Simulation summary

At the r2SCAN+U level, CaMoF5 (space group #15) shows an isochoric heat capacity CV at T = 50 K of 35.0 J/(mol K), an isochoric heat capacity CV at T = 100 K of 80.5 J/(mol K), an isochoric heat capacity CV at T = 200 K of 128.8 J/(mol K), an isochoric heat capacity CV at T = 298 K of 149.1 J/(mol K), an isochoric heat capacity CV at T = 600 K of 167.3 J/(mol K) and an isochoric heat capacity CV at T = 1000 K of 171.5 J/(mol K). At the r²SCAN level, RhPd2Sb4 (space group #12) shows a distance to the convex hull of 50 meV atom⁻¹, a cohesion energy of 3.81 eV atom⁻¹, an electronic density of states at the Fermi level N(EF) of 0.37 per eV per atom, a Sommerfeld parameter γ from the bare DOS at EF of 6.02 mJ/(mol K²), a density ρ of 8.85 g/cm³ and an energy of formation including the spin-orbit interaction of -0.406 eV atom⁻¹. At the r²SCAN level, Ni2ZnGa (space group #123) shows a distance to the convex hull of 15 meV atom⁻¹, a cohesion energy of 3.72 eV atom⁻¹, an electronic density of states at the Fermi level N(EF) of 0.50 per eV per atom, a Sommerfeld parameter γ from the bare DOS at EF of 4.72 mJ/(mol K²) and a density ρ of 8.92 g/cm³. At the r²SCAN level, Rh5Ir4Cu (space group #123) shows a distance to the convex hull of 23 meV atom⁻¹, a cohesion energy of 5.96 eV atom⁻¹, an electronic density of states at the Fermi level N(EF) of 1.05 per eV per atom, a Sommerfeld parameter γ from the bare DOS at EF of 24.7 mJ/(mol K²), a density ρ of 16.3 g/cm³ and an energy of formation including the spin-orbit interaction of -0.011 eV atom⁻¹. According to r2SCAN+rVV10, amorphous Ge33Te39Se28 (remark: a learned potential made the glass) has a vibrational entropy at 300 K of 5.28 k_B per atom and a phonon zero-point energy of 23.6 meV atom⁻¹. According to r2SCAN+rVV10, KBr2Cl4 (space group I-42d) has a distance to the convex hull of 88 meV atom⁻¹, a cohesion energy of 2.00 eV atom⁻¹, an electronic density of states at the Fermi level N(EF) of 0.57 per eV per atom, a Sommerfeld parameter γ from the bare DOS at EF of 9.38 mJ/(mol K²) and a density ρ of 2.68 g/cm³. According to PET-MAD, harmonic, on a structure that the potential relaxed and DFT didn't, MgSb2SiTe6 (space group P-3) has an upper edge divided by lower edge of the lowest-frequency gap in the phonon spectrum computed with a machine-learning force field (1 without a gap) of 1.24, a ZPE (MLIP) of 22.7 meV atom⁻¹ and a vibrational contribution to the entropy at T = 298 K (ML potential) of 445 J/(mol K). At the r²SCAN level, Co4Ni15Pt (space group #123) shows a distance to the convex hull of 24 meV atom⁻¹, a cohesion energy of 4.72 eV atom⁻¹, an electronic density of states at the Fermi level N(EF) of 1.05 per eV per atom, a Sommerfeld parameter γ from the bare DOS at EF of 49.4 mJ/(mol K²), a density ρ of 10 g/cm³ and an energy of formation including the spin-orbit interaction of -0.005 eV atom⁻¹.